First-principles data

hexagonal AuF3 in P6122, No. 178 by r2SCAN+rVV10 => calculated direct band gap 2.10 eV, calculated band gap including spin-orbit coupling 1.92 eV
D019 MoIr3 by rVV10 => DOS within ~0.2 eV of E_F 0.608 states/eV per atom